Formula & Symmetry & Case & Theory & Remark & Result \\
\hline
B-type Dy$_{2}$O$_{3}$ & - & (40$\bar{1}$)-oriented surface & r²SCAN & - & surface energy σ 1.23 J/m^2 \\
Ag4ZnF7 & C2/m & - & r²SCAN & has imaginary modes & frequency of the most unstable phonon mode -83 cm-1 \\